Calculated properties

1. Sc3GeSe2 (Immm): r2SCAN+rVV10 unit cell volume 245.4 Å³, number of atoms in the cell 12
2. Nb7Rh (I4/mcm): DFT (PBE) volume of the unit cell (Z = 4) 574.7 Å³, volume per atom 17.96 Å³